Calculated properties

We ran r2SCAN on KLiO in P4/nmm and found that its volume of the conventional unit cell is 77.64 Å³ and its number of atoms in the cell is 6. We ran SevenNet-l3i5 (machine-learned potential) on Sn2GeSi in R3m and found that its unit cell volume (hexagonal axes) is 337.6 Å³ and its number of atoms in the cell is 12. When Ag$_5$Zn$_4$ in I4/mmm is calculated with PET-OMat-S (machine-learned potential), the unit-cell volume is 298.0 Å³ and the number of atoms in the cell is 18. When CsCl-type MgPd is calculated with EAM (force field), the cell volume V is 35.90 Å³, the number of formula units Z is 1 and the volume per atom is 17.95 Å³. We ran r2SCAN on gallium(III) arsenide in P4$_2$/mnm and found that its cell volume V is 192.3 Å³ and its number of atoms in the cell is 8. We ran PET-OMat-S (machine-learned potential) on CsZr$_2$P$_2$ in I4/mmm and found that its unit cell volume (10 atoms) is 312.4 Å³. We ran EAM (force field) on Co$_8$Ni$_2$Pt in C2/m and found that its unit-cell volume (22 atoms) is 249.5 Å³ and its volume per atom is 11.34 Å³. We ran PET-OMAD-S (machine-learned potential) on Sc$_3$HfTi$_2$P$_6$ in C2/m and found that its volume of the unit cell (24 atoms) is 403.0 Å³ and its volume per atom is 16.79 Å³. We ran r2SCAN on Ba$_2$PdCu$_3$ in P6/mmm and found that its cell volume is 297.1 Å³ and its number of atoms in the cell is 12. We ran r2SCAN on LaO2 in Fm-3m and found that its cell volume (12 atoms) is 188.6 Å³. When AgHg$_2$I$_5$ in P1 is calculated with rev-vdW-DF2, the volume of the conventional unit cell (Z = 1) is 320.5 Å³. We ran r2SCAN on FeCoNiGe in F$\bar{4}$3m and found that its cell volume V (16 atoms) is 187.0 Å³. When SiC$_4$ in Pn$\bar{3}$m is calculated with r2SCAN, the unit-cell volume (Z = 2) is 175.5 Å³. When Cu2ZnGeS2Se2 in Pmn21 is calculated with SevenNet-l3i5 (machine-learned potential), the volume of the conventional unit cell (Z = 2) is 332.3 Å³ and the volume per atom is 20.77 Å³. When Ti2Mn3Co in P63/mmc is calculated with r2SCAN, the volume of the conventional unit cell is 171.0 Å³, the number of formula units Z is 2 and the volume per atom is 14.25 Å³. We ran r2SCAN on Cr2GaC in P63/mmc and found that its volume of the conventional unit cell is 94.88 Å³ and its number of formula units Z is 2. We ran r²SCAN+D4 on sodium silicide in P3m1 and found that its cell volume is 102.5 Å³, its number of atoms in the cell is 4 and its volume per atom is 25.62 Å³. When MgHg$_5$Te$_6$ in P3m1 is calculated with PBEsol, the unit cell volume (12 atoms) is 412.5 Å³. We ran PET-OMat-S (machine-learned potential) on ZrTiSe$_4$ in P2/c and found that its unit cell volume is 308.8 Å³ and its number of formula units Z is 2. When MnCoPtNi in Pmmm is calculated with PBE, the unit-cell volume is 50.71 Å³ and the number of atoms in the cell is 4. When Ga$_2$TeS in R$\bar{3}$m is calculated with PBEsol, the cell volume V (hexagonal axes, 12 atoms) is 250.1 Å³ and the volume per atom is 20.84 Å³. We ran HISS on Ta3VNi2 in Fmm2 and found that its unit cell volume (24 atoms) is 351.8 Å³. We ran PBE+D3(BJ) on VSn$_2$S$_3$Se$_3$ in P3m1 and found that its volume of the conventional unit cell (9 atoms) is 197.9 Å³ and its volume per atom is 21.99 Å³. When Pt$_4$B in I4$_1$/amd is calculated with r2SCAN, the volume of the conventional unit cell (Z = 4) is 284.4 Å³. We ran r2SCAN on CdZnGeSe$_4$ in I$\bar{4}$ and found that its unit-cell volume is 360.2 Å³, its number of formula units Z is 2 and its volume per atom is 25.73 Å³. When SrPbTe$_2$ in R$\bar{3}$m is calculated with r2SCAN, the volume of the conventional unit cell (hexagonal axes) is 438.4 Å³, the number of atoms in the cell is 12 and the volume per atom is 36.53 Å³. When Ni$_3$Pd$_3$Si$_2$P in P$\bar{6}$2m is calculated with LDA, the unit cell volume (9 atoms) is 107.2 Å³. When Zr$_2$B in R3m is calculated with SevenNet-l3i5 (machine-learned potential), the cell volume V (hexagonal axes) is 306.9 Å³, the number of atoms in the cell is 18 and the volume per atom is 17.05 Å³. We ran CHGNet 0.3.0 (machine-learned potential) on NaGdGa6 in P4/mmm and found that its cell volume V is 157.5 Å³ and its number of formula units Z is 1. We ran HISS on Cu$_2$In in Cmcm and found that its volume of the conventional unit cell is 182.6 Å³, its number of formula units Z is 4 and its volume per atom is 15.22 Å³. We ran PBEsol on CrPt$_2$Ag in P4/mmm and found that its conventional cell volume (Z = 1) is 58.33 Å³. We ran PBE+U on K$_3$CrF$_7$ in P4/mbm and found that its unit cell volume is 366.5 Å³ and its number of formula units Z is 2.